DFT results

Al2Ge2O8Sr in P-3 by MACE-MPA-0 (machine-learned potential) → volume of the conventional unit cell 196.7 Å³, number of formula units Z 1
FeGePb in Ima2 by MACE-MPA-0 (machine-learned potential) → volume of the conventional unit cell (Z = 4) 223.8 Å³, volume per atom 18.65 Å³
CsLuMo2O8 in P-3m1 by DFT-r2SCAN → volume of the conventional unit cell 250.4 Å³, number of formula units Z 1, volume per atom 20.87 Å³
Br3I5Zr4 in Cm by HSEsol → volume of the conventional unit cell 727.2 Å³, number of formula units Z 2
Fr2KLaI6 in Fm-3m by DFT-r2SCAN → volume of the conventional unit cell 2182 Å³, number of formula units Z 4
C8GeSi10Sn in P1 by DFT-PBE → volume of the conventional unit cell 258.4 Å³, number of formula units Z 1
AuCu2Mg in F222 by DFT-HSE06 → volume of the conventional unit cell 236.8 Å³, number of formula units Z 4
CsO3Sb in R-3 by vdW-DF3-opt2 → volume of the conventional unit cell (hexagonal axes, Z = 6) 562.5 Å³
Cd3O2Sc9 in P-3m1 by DFT-r2SCAN → volume of the conventional unit cell 265.7 Å³, number of formula units Z 1
S3Sr2Zn in Pnma by DFT-PBE → volume of the conventional unit cell 576.9 Å³, number of formula units Z 4, volume per atom 24.04 Å³
Nb2Sb3Ta in Imm2 by r2SCAN+rVV10 → volume of the conventional unit cell 504.2 Å³, number of atoms in the cell 24
Heusler MnNi2Si by DFT-PBEsol → volume of the conventional unit cell 178.4 Å³, number of atoms in the cell 16, volume per atom 11.15 Å³
AgCsTe in Pnma by DFT-r2SCAN → volume of the conventional unit cell (12 atoms) 555.0 Å³, volume per atom 46.25 Å³
MnCo in P-6m2 by SevenNet-l3i5 (machine-learned potential) → volume of the conventional unit cell 20.68 Å³, number of formula units Z 1
Cu4S5 in R3m by r2SCAN+rVV10 → volume of the conventional unit cell (hexagonal axes, Z = 3) 452.2 Å³, volume per atom 16.75 Å³
Ba2NbO4 in I4/mmm by r2SCAN+rVV10 → volume of the conventional unit cell 223.0 Å³, number of atoms in the cell 14
Fe3Pt12Zn in P4/mmm by DFT-r2SCAN → volume of the conventional unit cell (Z = 1) 234.7 Å³
Dion–Jacobson phase CsNb3O10Sr2 by r2SCAN+D3(BJ)-ATM → volume of the conventional unit cell 237.8 Å³, number of formula units Z 1
CaNiSi2 in Cmcm by DFT-r2SCAN → volume of the conventional unit cell 275.2 Å³, number of atoms in the cell 16
Sc2InAlN4 in R-3m by DFT-PBEsol → volume of the conventional unit cell (hexagonal axes) 259.3 Å³, number of formula units Z 3
BeO in P6222 by DFT-r2SCAN → volume of the conventional unit cell 38.76 Å³, number of atoms in the cell 6
Ga2Al2BN5 in Imm2 by AM05 → volume of the conventional unit cell (20 atoms) 195.8 Å³
FeS in I-4m2 by r2SCAN+rVV10 → volume of the conventional unit cell 74.16 Å³, number of atoms in the cell 4
O6Sn3Ti in P4/mmm by SevenNet-0 (machine-learned potential) → volume of the conventional unit cell (Z = 1) 131.6 Å³